Calculations on InGaP2 in Cm with PBEsol yield a unit cell volume of 541.6 Å³ and a number of formula units Z of 6. Calculations on AuPd2NiSn2 in P3m1 with rMS-RPBEl yield a unit cell volume of 98.46 Å³ and a number of formula units Z of 1. With r2SCAN+SOC, we obtain for Ti5VAl2C4 in P3m1 a unit cell volume (12 atoms) of 148.0 Å³. With LDA, we obtain for BaBi3 in Pm-3m a unit cell volume of 126.5 Å³ and a number of formula units Z of 1. Calculations on BAl3P2As2 in Cmm2 with r2SCAN yield a unit cell volume (Z = 2) of 307.5 Å³. Calculations on MgHfAu4Zn2 in P4/mmm with PBEsol yield a unit cell volume (8 atoms) of 134.3 Å³. Calculations on BaLaTi2O5 in P4/mmm with PBEsol yield a unit cell volume of 118.5 Å³ and a number of atoms in the cell of 9. With r2SCAN, we obtain for YBiO4 in P2/c a unit cell volume (Z = 2) of 157.9 Å³. Calculations on ordered ScSn2.5Ge0.5 in Amm2 with PBEsol yield a unit cell volume (16 atoms) of 371.8 Å³. Calculations on V4SeTe7 in P3m1 with vdW-DF2 yield a unit cell volume of 357.9 Å³ and a number of formula units Z of 1. With HISS, we obtain for Ta5TiIn2 in I4/mmm a unit cell volume of 294.3 Å³ and a number of formula units Z of 2. Calculations on Fe2Al2Si3 in P4_2/n with r2SCAN yield a unit cell volume of 398.4 Å³ and a number of atoms in the cell of 28. Calculations on KI in P63/mmc with PBE yield a unit cell volume (4 atoms) of 185.7 Å³. With rev-vdW-DF2, we obtain for Zr2ZnIn in P4/mmm a unit cell volume of 80.31 Å³ and a number of atoms in the cell of 4. Calculations on CaVIrGe2 in I-4m2 with r2SCAN (remark: doubtful) yield a unit cell volume (Z = 2) of 181.4 Å³. Calculations on Rb3Tm2ScTe6 in C2/m with r2SCAN+rVV10 yield a unit cell volume of 841.7 Å³ and a number of formula units Z of 2. With PBEsol, we obtain for Nb2N3 in Pnma a unit cell volume (Z = 4) of 196.1 Å³. Calculations on VGe2 (vanadium digermanide) in I4/mmm with WC yield a unit cell volume (6 atoms) of 86.59 Å³. With CAM-B3LYP, we obtain for TiOsAl2 in F-43m a unit cell volume (16 atoms) of 226.0 Å³ and a volume per atom of 14.13 Å³. With r2SCAN+rVV10, we obtain for Pb2FeO2F2 in I4/mmm a unit cell volume (14 atoms) of 214.3 Å³. Calculations on MgZn4CoO6 in P3m1 with MACE-MPA-0 (machine-learned potential) (remark: not the ground state) yield a unit cell volume (12 atoms) of 148.0 Å³. With PET-OMAD-S (machine-learned potential), we obtain for ordered AlAs0.5Sb0.5 in P3m1 a unit cell volume (4 atoms) of 103.6 Å³. With PET-OMAD-S (machine-learned potential), we obtain for Al4Ta3C6 in R-3m a unit cell volume (hexagonal axes, Z = 3) of 433.7 Å³ and a volume per atom of 11.12 Å³. With rev-vdW-DF2, we obtain for Cu2CdGeSeSTe2 in Cm a unit cell volume (16 atoms) of 413.3 Å³. With PET-OMat-S+D3(BJ) (machine-learned potential), we obtain for In2Al4Se5S in Cm a unit cell volume (Z = 2) of 618.0 Å³. With r2SCAN, we obtain for ordered In0.8Al0.2As0.4Sb0.6 in Imm2 a unit cell volume (20 atoms) of 623.5 Å³. With PET-OMat-S (machine-learned potential), we obtain for KLiPdCl6 in P312 a unit cell volume of 250.4 Å³ and a number of formula units Z of 1. Calculations on ScBrI2 in C2/m with PET-OMAD-S+D3(BJ) (machine-learned potential) yield a unit cell volume (16 atoms) of 505.2 Å³. With r2SCAN, we obtain for CsK2CuSi4 in Ama2 a unit cell volume (Z = 4) of 977.3 Å³ and a volume per atom of 30.54 Å³. Calculations on Al2B2PSbAs2 in P1 with PET-MAD-S 1.6 (machine-learned potential) yield a unit cell volume of 299.7 Å³, a number of atoms in the cell of 16 and a volume per atom of 18.73 Å³. Calculations on Ti3VRh4 in I4/mmm with r2SCAN yield a unit cell volume of 233.3 Å³, a number of atoms in the cell of 16 and a volume per atom of 14.58 Å³. Calculations on Sr2Ag3Ga5 in Ibam with r2SCAN yield a unit cell volume of 861.6 Å³ and a number of atoms in the cell of 40.